Calculated properties

nickel germanide (NiGe) [#198]; MACE-MPA-0 (machine-learned potential); formation energy: -0.19 eV per atom
SrCaAg2Au2Si4 [C222]; mBEEF; density of states within about 0.2 eV of the Fermi energy: 0.263 states/eV per atom
silver gallium telluride (AgGaTe2) [#122], gap: HSE06, wavelength: 440, thickness: 500; r²SCAN with independent particles and HSE06's gap; spread of the absorption onset energy E_onset between polarisations: 0.16 eV; absorption coefficient at 440 nm: 41.34 per μm; photovoltaic efficiency limit for an absorber thickness of 500 nm: 29.3 %; high-frequency dielectric constant ε∞ in the independent-particle approximation: 9.18 [observed: electronic permittivity = 11 (chalcopyrite, along c)]
AuBaSbSe3 [#11]; PET-MAD-S 1.6 (machine-learned potential) (remark: without LO-TO splitting); highest optical phonon frequency at Γ: 206 cm⁻¹
V2NdK3O8 [#11], (10-1) surface plane, KO3 termination above KV; r2SCAN meta-GGA; surface energy: 0.39 J/m^2
ordered ScGa0.8Al0.2 [#123]; r2SCAN meta-GGA; bandwidth of hyperbolic dispersion: 0.00 eV; average interband contribution to Im(ε) in the 800–2500 nm range: 27
ScCuSrTeSe2 [#63]; r²SCAN+rVV10; electron effective mass along a: 0.40 m_0; electron effective mass along the c axis: 1.6 m_0; electron effective mass along [010]: 2.1 m_0
BiCuO2 [P21/m], (11-2) surface, ending in BiO over CuO; r²SCAN+rVV10; calculated electronic band gap of the surface: 0.98 eV
InLiAs2O7 [#5]; HSE06 hybrid DFT; calculated band gap: 4.77 eV
RbNaBeBr4 [P21/m]; r²SCAN+rVV10 shifted to the HSE06 gap; n(0): 1.72; clamped-ion dielectric permittivity ε(∞): 2.97; n(589 nm): 1.75; zero-frequency electronic birefringence Δn(0): 0.008; 589 nm birefringence: 0.009; Abbe no.: 40
AgCuRb4As2 [#12]; r²SCAN+rVV10; shear modulus: 9.3 GPa; Young's modulus (Y): 24.6 GPa; Poisson ratio: 0.32; mass density: 4.43 g/cm^3; bulk modulus of elasticity: 22.1 GPa; AU: 3.0
ZnMn4SiC2 [#187]; r2SCAN meta-GGA; Re(ε) at 633 nm: 7.1; imaginary relative permittivity (2nk) at 633 nm: 26